| crystal | symmetry | theory | result |
|---|---|---|---|
| Ba$_{3}$SrI$_{8}$ | I4/mmm, #139 | r2SCAN+rVV10 | avg. Bader charge (Ba) 1.53 e; avg. Bader charge (Sr) 1.60 e; avg. Bader charge (I) -0.77 e |
| ScMg$_{2}$Pd$_{2}$Zn | Pmc2$_{1}$, #26 | r2SCAN meta-GGA | avg. Bader charge (Sc) 1.60 e; avg. Bader charge (Mg) 1.50 e; avg. Bader charge (Pd) -2.21 e; avg. Bader charge (Zn) -0.19 e |